| Compound | Space group | Theory | Cell volume (12 atoms) [Å³] |
|---|---|---|---|
| BaSrZn | F-43m, no. 216 | HSE | 537.8 |